First-principles data

When cubic NaMoIn$_2$F$_6$ (Fm-3m, No. 225) is calculated with sX-LDA (remark: another spin order may be lower), the net magnetic moment is 3.0 μB/formula unit. We ran r2SCAN+U on monoclinic TaO$_2$F (C2/c, No. 15) and found that its net magnetic moment is 0.00 μB/formula unit. When monoclinic CaAlNbO$_5$ (C2/c, No. 15) is calculated with r2SCAN+rVV10, the net magnetic moment is 0.00 μB/formula unit. When orthorhombic Bi$_2$Se$_3$ is calculated with r2SCAN+rVV10, the net magnetic moment is 0.00 μB/formula unit. We ran r2SCAN on trigonal CsPd$_6$S$_2$ (P-3, No. 147) and found that its net magnetic moment is 0.00 μB/formula unit. We ran r2SCAN+rVV10 on monoclinic Mg$_3$PoSe$_2$ (Cc, No. 9) and found that its net magnetic moment is 0.00 μB/formula unit. When tetragonal Pd$_3$AuTl$_2$Se (P4/nmm, No. 129) is calculated with r2SCAN+rVV10, the net magnetic moment is 0.00 μB/formula unit. When trigonal V$_2$S$_3$Te (P3m1, No. 156) is calculated with PBE+D3(BJ) (remark: another spin order may be lower), the net magnetic moment is 1.54 μB/formula unit. We ran r2SCAN on orthorhombic SrMnOS (Pnma, No. 62) and found that its net magnetic moment is 0.00 μB/formula unit. When tetragonal MnFe$_5$Ga$_4$ (P4/mmm, No. 123) is calculated with HISS (remark: doubtful: it relaxed to a cell whose proportions differ from the given one's by over 8%; another spin order may be lower), the net magnetic moment is 18.76 μB/formula unit. When monoclinic Hf$_2$Ni$_2$Sn (Pm, No. 6) is calculated with r2SCAN, the net magnetic moment is 0.00 μB/formula unit. We ran r2SCAN+U+rVV10 on KMnO2 (C2/m, No. 12) and found that its net magnetic moment is 0.00 μB/formula unit. We ran PBEsol on Fe6PtPdMn2 (P4mm) (remark: doubtful; another spin order may be lower) and found that its net magnetic moment is 11.54 μB/formula unit. We ran HISS on MnPt5P (P4/mmm) and found that its net magnetic moment is 5.03 μB/formula unit. When tetragonal TiBeSi$_2$ (I4/mmm, No. 139) is calculated with r2SCAN, the net magnetic moment is 0.00 μB/formula unit. We ran r2SCAN on tetragonal HfZr$_3$Cu$_4$ (P4mm, No. 99) and found that its net magnetic moment is 0.00 μB/formula unit. We ran r2SCAN on monoclinic Re$_2$CN$_3$ (P2$_1$, No. 4) and found that its net magnetic moment is 0.00 μB/formula unit. When NdNi2Ge2 (I4/mmm) is calculated with PBE (remark: other calculations of this phase find no net moment), the net magnetic moment is 3.62 μB/formula unit. When monoclinic Hf$_2$TiVTe$_8$ (C2/m, No. 12) is calculated with LDA (remark: another spin order may be lower), the net magnetic moment is 1.36 μB/formula unit. We ran r2SCAN on rhombohedral GaS (R3m, No. 160) and found that its net magnetic moment is 0.00 μB/formula unit. When KNaSn (P63/mmc) is calculated with r2SCAN+rVV10, the net magnetic moment is 0.00 μB/formula unit. We ran r2SCAN on cubic WFeSn (F-43m, No. 216) and found that its net magnetic moment is 0.00 μB/formula unit. We ran SCAN+rVV10 on trigonal Tm$_2$O$_2$Se (P-3m1, No. 164) (remark: other calculations of this phase find no net moment) and found that its net magnetic moment is 3.98 μB/formula unit. We ran r2SCAN+D4 on orthorhombic CuGeO3 (Pmma) (remark: in its own antiferromagnetic order) and found that its net magnetic moment is 0.00 μB/formula unit. We ran r2SCAN on triclinic Rh$_5$CdZnIn$_{37}$ (P1, No. 1) and found that its net magnetic moment is 0.00 μB/formula unit. When cubic Ba$_2$MgRuO$_6$ (Fm-3m, No. 225) is calculated with r2SCAN, the net magnetic moment is 2.0 μB/formula unit. When tetragonal LaW$_2$N$_3$ (I-4m2, No. 119) is calculated with r2SCAN, the net magnetic moment is 0.00 μB/formula unit. When hexagonal Fe$_2$Pd (P-6m2, No. 187) is calculated with r2SCAN (remark: another spin order may be lower), the net magnetic moment is 6.33 μB/formula unit. When Td-WTe$_2$ is calculated with LAK, the net magnetic moment is 0.00 μB/formula unit. We ran r2SCAN+U on monoclinic NpPO$_4$ (P2$_1$/c, No. 14) and found that its net magnetic moment is 2.00 μB/formula unit. We ran r2SCAN on Pb2RuF8 (C2/m) and found that its net magnetic moment is 0.00 μB/formula unit. When TaTi2Fe3Co3Si3 (Imm2) is calculated with PBEsol (remark: another spin order may be lower), the net magnetic moment is 4.00 μB/formula unit.